r²SCAN run on CaGdPt₂ [Fm-3m, cubic] finished: net magnetic moment = 7.23 μB/formula unit
r²SCAN run on Cs₄Ni₃O₈Rh [Amm2, orthorhombic] (remark: the magnetic order is undecided) finished: net magnetic moment = 0.00 μB/formula unit
HSE06+D3(BJ) run on F₁₀NiPd [P-1, triclinic] (remark: another spin order may be lower) finished: net magnetic moment = 2.00 μB/formula unit
r²SCAN run on Al2O3 [Pna21] finished: net magnetic moment = 0.00 μB/formula unit
r²SCAN run on Nb₃Se₆Ti [P6₃22, hexagonal] finished: net magnetic moment = 1.0 μB/formula unit
HSE06 run on Mn₃Nb₂Si [R-3m, rhombohedral] (remark: doubtful: the cells may be in different spin or electronic states, so their differences needn't come from the stated change; another spin order may be lower) finished: net magnetic moment = 8.00 μB/formula unit
PBEsol run on Cs2MnF4 [I4/mmm] (remark: other calculations of this phase find no net moment) finished: net magnetic moment = 5.00 μB/formula unit
PBE run on As₂BaSr [P2₁2₁2₁, orthorhombic] finished: net magnetic moment = 0.00 μB/formula unit
vdW-DF-cx run on BaLaMn₂S₅ [P4/mmm, tetragonal] (remark: other calculations of this phase find no net moment) finished: net magnetic moment = 8.39 μB/formula unit
r²SCAN run on B₂CHf₂ [P6₃/mmc, hexagonal] finished: net magnetic moment = 0.00 μB/formula unit
r²SCAN+rVV10 run on BiI3-type vanadium(III) bromide (remark: the magnetic order is undecided) finished: net magnetic moment = 0.00 μB/formula unit
r²SCAN run on GeLa₄O₁₄Sn₃ [R-3m, rhombohedral] finished: net magnetic moment = 0.00 μB/formula unit